Simulation summary

We ran r2SCAN + SOC on mobile electrons in half-Heusler TaFeSb (remark: The undoped crystal's own electrons and holes change the coefficient by 10 μV/K or more up to 10¹⁸ per cm³ at 900 K, and the second set's often at heavier doping and lower temperature too. Those values hang on the gap, and on giving electrons and holes the same relaxation time. HSE06 gives these bands a gap of 1.57 eV) and found that its maximum power factor per unit relaxation time (PF/τ) at 300 K is 7.7 ×10¹⁰ W/(m K² s), its maximum power factor per unit relaxation time (PF/τ) at 600 K is 19 ×10¹⁰ W/(m K² s) and its maximum power factor per unit relaxation time (PF/τ) at 900 K is 40 ×10¹⁰ W/(m K² s).
We ran r2SCAN + SOC on electrons in Na2ZrSe3 [C2/m] and found that its maximum power factor per unit relaxation time (PF/τ) at 300 K is 14 ×10¹⁰ W/(m K² s), its maximum power factor per unit relaxation time (PF/τ) at 600 K is 30 ×10¹⁰ W/(m K² s) and its maximum power factor per unit relaxation time (PF/τ) at 900 K is 36 ×10¹⁰ W/(m K² s).
We ran HSE06 + SOC on mobile holes (h⁺) in normal spinel magnesium orthostannate and found that its maximum power factor per unit relaxation time (PF/τ) at 300 K is 28 ×10¹⁰ W/(m K² s), its maximum power factor per unit relaxation time (PF/τ) at 600 K is 57 ×10¹⁰ W/(m K² s) and its maximum power factor per unit relaxation time (PF/τ) at 900 K is 73 ×10¹⁰ W/(m K² s).
When mobile holes (h⁺) in Sr2Bi2O5 [Pnma] is calculated with r2SCAN + SOC, the maximum power factor per unit relaxation time (PF/τ) at 300 K is 12 ×10¹⁰ W/(m K² s), the maximum power factor per unit relaxation time (PF/τ) at 600 K is 28 ×10¹⁰ W/(m K² s) and the maximum power factor per unit relaxation time (PF/τ) at 900 K is 36 ×10¹⁰ W/(m K² s).